rutile TiO2 [P42/mnm], Ir on Ti's site by HSE06 -> emission bandwidth at 300 K for hole capture by a center of charge -1 0.57 eV
InVO4 [Cmcm], V on In's site by r²SCAN with HSE06 band edges -> emission bandwidth at 300 K for hole capture by a center of charge 0 0.57 eV